First-principles data

Calculations on a native sulfur interstitial in PtS in P4_2/m with r2SCAN with HSE06 band edges yield an unpaired electron number in the q = +3 state of 1, an unpaired electron number in the q = +2 state of 0.00, an unpaired electron number in the q = +1 state of 1 and an unpaired electron number in the q = 0 state of 0.00.
With DFT-r2SCAN, we obtain for the (31-2) face of alpha-AgSbS2 in C2/c (outermost layer 3 S, subsurface S, from the bulk band edges) a surface electron affinity (EA) of 4.01 eV.
With r2SCAN+rVV10, we obtain for TlAg2AsCl6 in R3 a n(Tl 6s) per atom summed over filled states of 2.0, a VBM-referenced center of mass of the occupied Tl 6s partial DOS of -3.67 eV, a n(Tl 6p) per atom summed over filled states of 0.8, a n(Ag 4d) per atom summed over filled states of 9.9, a VBM-referenced center of mass of the occupied Ag 4d partial DOS of -1.91 eV and a n(As 4s) per atom summed over filled states of 2.0.
Calculations on Y3RuIn3Si2 in P-62m with DFT-r2SCAN yield a principal component of the electric field gradient at the yttrium site of 3.06 ×10²¹ V/m², an yttrium electric field gradient (EFG) asymmetry parameter of 0.91, a principal component of the electric field gradient at the ruthenium site of 5.45 ×10²¹ V/m², a ruthenium electric field gradient (EFG) asymmetry parameter of 0.00, an unsigned quadrupole coupling constant (QCC) of Ru of 60.6 MHz and a position of the highest-frequency peak in the ruthenium NQR spectrum of 18.2 MHz.
With r2SCAN with spin–orbit coupling, we obtain for Li2MnF6 in P-3m1 a magnetocrystalline anisotropy K of 0.078 MJ/m³, an E_MAE of 0.044 meV per magnetic atom and a spin magnetisation of 0.39 T.
Calculations on GaAl5P6 in P31m ([11-20] axis strained by +1%, remaining dimensions unchanged) with SevenNet-l3i5 (machine-learned potential) yield an elastic strain energy of 0.919 meV/atom and a σ_uniaxial (tensile > 0) of 1.404 GPa.
Calculations on TlMoBr6 in P-1 with r2SCAN+U+rVV10 yield a mean Bader effective charge QB of Tl of 1.11 e, a mean Bader effective charge QB of Mo of 1.56 e and a mean Bader effective charge QB of Br of -0.44 e.
With DFT-HSE06, we obtain for KY5S8 in C2/m a Young's modulus E from the HSE06 hybrid functional of 52 GPa, a G-modulus of 20 GPa, a B0 of 39 GPa, a modulus of rigidity for the most compliant shear plane and direction of 12.5 GPa and a ν_min of 0.051.